DFT results

r2SCAN run on KEuSiS4 (#4), at T = 300 K finished: median mean free path of heat-carrying phonons = 17 nm, median heat-carrier speed = 2.0 km/s, median heat-carrier lifetime = 7.7 ps
r2SCAN run on BaRh12Si6 (#166) finished: imaginary part of the interband dielectric function at 3 eV = 12, imaginary part of the interband dielectric function at 5 eV = 6.7
r2SCAN+U run on Sr2Ti6O13 (#12), (001) facet, outermost layer O, subsurface Ti (out of SrTi) and O, from the bulk band edges finished: VBM depth below vacuum = 3.18 eV
r2SCAN run on V6GeP (#200) finished: electric field gradient Vzz at V = -0.97 ×10²¹ V/m², EFG asymmetry parameter η at the V site = 0.83, absolute value of the nuclear quadrupole coupling constant of vanadium = 1.22 MHz, highest NQR transition frequency for V = 0.241 MHz, electric field gradient Vzz at Ge = 0.00 ×10²¹ V/m², electric field gradient Vzz at P = 0.00 ×10²¹ V/m²
HSE06 run on 4H-Ge (P63/mmc), +1% uniaxial strain along [0001] finished: calculated bandgap energy = 0.51 eV
r2SCAN+rVV10 run on YPSe2S2 (#2), at T = 300 K finished: median vg of heat-carrying phonons along the κ_max direction = 1.8 km/s, median lifetime of heat-carrying phonons along the direction of highest thermal conductivity = 16 ps
HSE06 run on Y2FeSi2 (#12) finished: calculated bandgap energy = 0.00 eV
r2SCAN+rVV10 run on double perovskite Ba2InSbO6 finished: magnetization M = 0.00 μB per atom